Calculated properties

nickel tantalum telluride (NiTa2Te2) (space group No. 10); DFT (PBE); calculated density: 7.87 g cm⁻³; E_compound − E_competing phases: 105 meV atom⁻¹; cohesion energy: 5.43 eV/atom; density of states at the Fermi energy: 0.89 per eV per atom